AgAu₇In₂Sn₂ [I4/mmm, No. 139] / r2SCAN / E_hull: 75 meV atom⁻¹ / cohesive energy: 3.27 eV/atom / density of states at the Fermi level: 0.35 per eV per atom / unrenormalised electronic heat capacity coefficient: 9.8 mJ/(mol K²) / ρ: 12.04 g/cc / formation energy E_f calculated with spin–orbit coupling (SOC): -0.094 eV/atom